PET-MAD-S 1.6 (machine-learned potential) run on SiGe4C (P3m1), +0.75% uniaxial strain along [1-100] finished: volume = 19 Å³/atom
r²SCAN+rVV10 run on CsAuAs (Cmce) finished: volume = 32 Å³/atom
r²SCAN+rVV10 run on ScHfZnIn (P4mm) finished: volume = 20 Å³/atom
DFT-r2SCAN run on PrScTeO6 (P-31c) finished: volume = 14 Å³/atom